RaAtF (P4/nmm) by r2SCAN shifted to the HSE06 gap + spin-orbit coupling => onset of direct absorption at 1 per μm 3.40 eV, calculated onset above band gap 0.14 eV, onset of direct absorption at 10 per μm 4.52 eV, direct absorption at 589 nm 0.00 per μm, efficiency of an ideal solar cell 0.5 μm thick by direct absorption 1.9 %
BaSr2CaS4 (P2/m) by r2SCAN+rVV10 shifted to the HSE06 gap => onset of direct absorption at 1 per μm 3.57 eV, calculated onset above band gap 0.30 eV, onset of direct absorption at 10 per μm 3.94 eV, direct absorption at 589 nm 0.00 per μm, efficiency of an ideal solar cell 0.5 μm thick by direct absorption 1.2 %
HoFeTeO6 (P-31c) by r2SCAN+U shifted to the HSE06 gap (remark: 4f levels left out) => onset of direct absorption at 1 per μm 3.93 eV, calculated onset above band gap 0.05 eV, onset of direct absorption at 10 per μm 4.58 eV, direct absorption at 589 nm 0.00 per μm, efficiency of an ideal solar cell 0.5 μm thick by direct absorption 0.1 %
C12H12F12 (P-1) by r2SCAN+rVV10 shifted to the HSE06 gap => onset of direct absorption at 1 per μm 8.36 eV, calculated onset above band gap 0.28 eV, onset of direct absorption at 10 per μm 9.33 eV, direct absorption at 589 nm 0.00 per μm, efficiency of an ideal solar cell 0.5 μm thick by direct absorption 0.0 %
BaZnCr2O8 (R-3) by r2SCAN shifted to the HSE06 gap => onset of direct absorption at 1 per μm 4.15 eV, calculated onset above band gap 0.04 eV, onset of direct absorption at 10 per μm 4.15 eV, direct absorption at 589 nm 0.00 per μm, efficiency of an ideal solar cell 0.5 μm thick by direct absorption 0.0 %
MgMnTeO6 (P312) by r2SCAN+U shifted to the HSE06 gap => onset of direct absorption at 1 per μm 4.14 eV, calculated onset above band gap 0.27 eV, onset of direct absorption at 10 per μm 4.35 eV, direct absorption at 589 nm 0.00 per μm, efficiency of an ideal solar cell 0.5 μm thick by direct absorption 0.0 %
Na2Li2SeS (P4mm) by r2SCAN shifted to the HSE06 gap => onset of direct absorption at 1 per μm 3.75 eV, calculated onset above band gap 0.04 eV, onset of direct absorption at 10 per μm 4.66 eV, direct absorption at 589 nm 0.00 per μm, efficiency of an ideal solar cell 0.5 μm thick by direct absorption 0.4 %
orthorhombic YF3 by r2SCAN shifted to the HSE06 gap => onset of direct absorption at 1 per μm 10.39 eV, calculated onset above band gap 0.13 eV, onset of direct absorption at 10 per μm 10.66 eV, direct absorption at 589 nm 0.00 per μm, efficiency of an ideal solar cell 0.5 μm thick by direct absorption 0.0 %
Mg2ZnTeO6 (R3) by r2SCAN shifted to the HSE06 gap => onset of direct absorption at 1 per μm 4.59 eV, calculated onset above band gap 0.42 eV, onset of direct absorption at 10 per μm 5.24 eV, direct absorption at 589 nm 0.00 per μm, efficiency of an ideal solar cell 0.5 μm thick by direct absorption 0.0 %
C15H20O4S (P-1) by r2SCAN+rVV10 shifted to the HSE06 gap => onset of direct absorption at 1 per μm 5.55 eV, calculated onset above band gap 0.82 eV, onset of direct absorption at 10 per μm 5.68 eV, direct absorption at 589 nm 0.00 per μm, efficiency of an ideal solar cell 0.5 μm thick by direct absorption 0.0 %
C8H8N18O8 (P-1) by r2SCAN+rVV10 shifted to the HSE06 gap => onset of direct absorption at 1 per μm 2.92 eV, calculated onset above band gap 0.05 eV, onset of direct absorption at 10 per μm 3.16 eV, direct absorption at 589 nm 0.00 per μm, efficiency of an ideal solar cell 0.5 μm thick by direct absorption 5.2 %
CdPa2NpO8 (I-4m2) by r2SCAN shifted to the HSE06 gap => onset of direct absorption at 1 per μm 3.48 eV, calculated onset above band gap 0.14 eV, onset of direct absorption at 10 per μm 5.50 eV, direct absorption at 589 nm 0.00 per μm, efficiency of an ideal solar cell 0.5 μm thick by direct absorption 1.0 %
K4TlBr5 (I4/m) by r2SCAN shifted to the HSE06 gap + spin-orbit coupling => onset of direct absorption at 1 per μm 4.03 eV, calculated onset above band gap 0.00 eV, onset of direct absorption at 10 per μm 4.03 eV, direct absorption at 589 nm 0.00 per μm, efficiency of an ideal solar cell 0.5 μm thick by direct absorption 0.0 %
AsSO5 (P-1) by r2SCAN shifted to the HSE06 gap => onset of direct absorption at 1 per μm 3.03 eV, calculated onset above band gap 0.00 eV, onset of direct absorption at 10 per μm 3.43 eV, direct absorption at 589 nm 0.00 per μm, efficiency of an ideal solar cell 0.5 μm thick by direct absorption 4.2 %
La8Si5ON14 (P-1) by r2SCAN shifted to the HSE06 gap => onset of direct absorption at 1 per μm 3.65 eV, calculated onset above band gap 0.25 eV, onset of direct absorption at 10 per μm 3.96 eV, direct absorption at 589 nm 0.00 per μm, efficiency of an ideal solar cell 0.5 μm thick by direct absorption 0.8 %
CeBr2F (R3m) by r2SCAN+rVV10 shifted to the HSE06 gap => onset of direct absorption at 1 per μm 4.43 eV, calculated onset above band gap 0.16 eV, onset of direct absorption at 10 per μm 6.69 eV, direct absorption at 589 nm 0.00 per μm, efficiency of an ideal solar cell 0.5 μm thick by direct absorption 0.0 %